Computed values

r2SCAN+D3(BJ) run on rhombohedral Bi₂S₂Te (space group #160), isolated sheet, 2-layer slab finished: cleavage energy = 0.38 J m⁻²
r2SCAN+rVV10 run on La5PtSb2 (space group Pbam) (remark: metallic, and in good metals electrons carry most of the heat) finished: B/G ratio = 2.07, longitudinal sound velocity = 3.47 km s⁻¹, transverse wave speed c_T = 1.88 km s⁻¹, average speed of sound = 2.10 km s⁻¹, θ_Debye = 198 K, κ_L,min = 0.40 W m⁻¹ K⁻¹